Calculated properties

With r2SCAN+rVV10, we obtain for triclinic C₄H₆N₂O₆ [P1̄] a me* (DOS) of 9.3 m0, a conduction band effective density of states Nc at 300 K of 7.1e+20 cm⁻³, a gap to the next-higher conduction band of 0.17 eV, a hole effective mass mh* of 2.3 m0, an effective hole mass for density of states calculations of 3.4 m0 and a Nv at 300 K of 1.6e+20 cm⁻³.

Calculations on triclinic Ba₂O₂₄Ti₁₁ [P1] with r2SCAN yield a me* (DOS) of 11 m0, a conduction band effective density of states Nc at 300 K of 9.2e+20 cm⁻³, a gap to the next-higher conduction band of 0.03 eV, a hole effective mass mh* of 3.7 m0, an effective hole mass for density of states calculations of 4.7 m0 and a Nv at 300 K of 2.5e+20 cm⁻³.

Calculations on monoclinic Co₂Cs₂I₁₇La₁₀ [C2/m] with r2SCAN+rVV10 yield a me* (DOS) of 1.6 m0, a conduction band effective density of states Nc at 300 K of 5.2e+19 cm⁻³, a gap to the next-higher conduction band in the same spin channel of 0.09 eV, a hole effective mass mh* of 5.1 m0, an effective hole mass for density of states calculations of 4.0 m0 and a Nv at 300 K of 2e+20 cm⁻³.

Calculations on monoclinic O₄SbSm [P2₁/c] with r2SCAN yield a me* (DOS) of 0.53 m0, a conduction band effective density of states Nc at 300 K of 9.8e+18 cm⁻³, a gap to the next-higher conduction band of 1.63 eV, a hole effective mass mh* of 6.8 m0, an effective hole mass for density of states calculations of 11 m0 and a Nv at 300 K of 9.7e+20 cm⁻³.